Sr2MgAsP in Cmc21, mobile holes (h⁺) / HSE06+SOC / Seebeck coefficient (1e+18 cm⁻³ doping, 900 K): 655 μV K⁻¹ / Seebeck coefficient (1e+19 cm⁻³ doping, 900 K): 458 μV K⁻¹ / Seebeck coefficient (1e+20 cm⁻³ doping, 900 K): 268 μV K⁻¹ / Seebeck coefficient (1e+21 cm⁻³ doping, 900 K): 120 μV K⁻¹
ordered GeTe0.8Se0.2 in C2/m, free carriers (electrons) / HSE06+SOC / Seebeck coefficient (1e+19 cm⁻³ doping, 900 K): -134 μV K⁻¹ / Seebeck coefficient (1e+20 cm⁻³ doping, 900 K): -288 μV K⁻¹ / Seebeck coefficient (1e+21 cm⁻³ doping, 900 K): -153 μV K⁻¹